Calculated properties

Crystal  Symmetry  Functional  Result
Mo1 Ta1 Ti1 W1  Cmm2  EAM (force field)  conventional cell volume (Z = 2) 133.5 Å³
F6 Fe1 Mn2  C2/m  r²SCAN+U  volume of the conventional unit cell (Z = 2) 224.5 Å³; volume per atom 12.47 Å³
hexagonal Ti3Sn  -  r²SCAN+SOC  cell volume V (Z = 2) 142.6 Å³; volume per atom 17.82 Å³
Ba2 Pb1 Si1 Zn2  Amm2  r²SCAN+rVV10  unit cell volume (12 atoms) 354.2 Å³; volume per atom 29.52 Å³
TaV2  Cmmm  PET-OMat-S (machine-learned potential)  volume of the conventional unit cell (Z = 4) 181.9 Å³
Ir1 O8 Ru2 W1  P2/m  PBE  conventional cell volume (12 atoms) 132.3 Å³
Sc4BSb2  I4/mmm  r²SCAN  conventional cell volume (Z = 2) 308.2 Å³
Li3CuTe2  Ibam  r²SCAN  volume of the conventional unit cell 518.4 Å³; number of formula units Z 4
Cu2 Ni1 Sr1  R-3m  PBEsol  unit-cell volume (hexagonal axes, 12 atoms) 223.0 Å³
PbMn2ThO6  Pmc21  PBE+U  cell volume (20 atoms) 256.4 Å³
α-GeTe  R3m  PBE  volume of the unit cell (hexagonal axes) 167.6 Å³; number of formula units Z 3
CsKLi2Te2  P4mm  WC  cell volume V (6 atoms) 194.5 Å³
B19 WIr  Pmma  r²SCAN  cell volume (4 atoms) 59.49 Å³
rock-salt LaAs  Fm-3m  SevenNet-0 (machine-learned potential)  unit cell volume 236.0 Å³; number of formula units Z 4; volume per atom 29.50 Å³
B4 Ga1 Nb2 Ta1  P-6m2  r²SCAN  unit cell volume (8 atoms) 89.84 Å³
Bi2 Ca1 Te4  R-3m  r²SCAN+rVV10  unit cell volume (hexagonal axes, 42 atoms) 1438 Å³; volume per atom 34.25 Å³
Cr1 Lu1 Mg1 S4  Imma  r²SCAN+rVV10  unit-cell volume (Z = 4) 584.9 Å³; volume per atom 20.89 Å³
damiaoite (PtIn2)  -  PW91  conventional cell volume 272.4 Å³; number of atoms in the cell 12
In1 N3 Nd1 V1  P2_1/c  r²SCAN  cell volume (48 atoms) 716.6 Å³
Al1 Cl2 Ga1 O2  Pmm2  optB88-vdW  cell volume V 93.60 Å³; number of atoms in the cell 6
Al3 Fe1 Li4 O8  R-3m  PBE+U  unit cell volume (hexagonal axes, 48 atoms) 410.4 Å³
Li1 Mg1 N1  Pnma  MACE-MPA-0 (machine-learned potential)  volume of the unit cell 127.5 Å³; number of formula units Z 4
NiAs-type TiSe  P63/mmc  PBE  cell volume 68.96 Å³; number of formula units Z 2
phoenicochroite (Pb2CrO5)  -  r²SCAN0  unit cell volume (32 atoms) 515.5 Å³